When YbPtGa [Pnma, orthorhombic] is calculated with r²SCAN, the states at the Fermi level per eV per atom of its element (Yb 5d) is 0.49, the states at the Fermi level per eV per atom of its element (Yb 4f) is 1.28, the states at the Fermi level per eV per atom of its element (Pt 5d) is 0.25, the states at the Fermi level per eV per atom of its element (Ga 4s) is 0.046 and the states at the Fermi level per eV per atom of its element (Ga 4p) is 0.65. We ran r²SCAN on LaPdGa₂Ge [Imm2, orthorhombic] and found that its states at the Fermi level per eV per atom of its element (Ge 4p) is 0.13. We ran r²SCAN on FeAl [P21/m] and found that its states at the Fermi level per eV per atom of its element (Fe 3d) is 0.79 and its states at the Fermi level per eV per atom of its element (Al 3p) is 0.19. We ran r²SCAN on MgCu₂Si₂ [I4/mmm, tetragonal] and found that its states at the Fermi level per eV per atom of its element (Cu 3d) is 0.15 and its states at the Fermi level per eV per atom of its element (Si 3p) is 0.50. We ran r²SCAN on Pd6Pt2Ge [P-1] and found that its states at the Fermi level per eV per atom of its element (Pd 4d) is 1.11, its states at the Fermi level per eV per atom of its element (Pt 5d) is 1.36, its states at the Fermi level per eV per atom of its element (Ge 4s) is 0.17 and its states at the Fermi level per eV per atom of its element (Ge 4p) is 0.18. We ran r²SCAN on Mg₄Pd₂Ga₃ [C2/m, monoclinic] and found that its states at the Fermi level per eV per atom of its element (Pd 4d) is 0.14, its states at the Fermi level per eV per atom of its element (Ga 4s) is 0.049 and its states at the Fermi level per eV per atom of its element (Ga 4p) is 0.44. When Y₂Ga₃Sn [Pmm2, orthorhombic] is calculated with r²SCAN, the states at the Fermi level per eV per atom of its element (Y 4d) is 0.61, the states at the Fermi level per eV per atom of its element (Ga 4s) is 0.016, the states at the Fermi level per eV per atom of its element (Ga 4p) is 0.13, the states at the Fermi level per eV per atom of its element (Sn 5s) is 0.011 and the states at the Fermi level per eV per atom of its element (Sn 5p) is 0.11. When Mg₄Zn₂Ga₅ [P2/m, monoclinic] is calculated with r²SCAN, the states at the Fermi level per eV per atom of its element (Zn 3d) is 0.008, the states at the Fermi level per eV per atom of its element (Ga 4s) is 0.096 and the states at the Fermi level per eV per atom of its element (Ga 4p) is 0.39.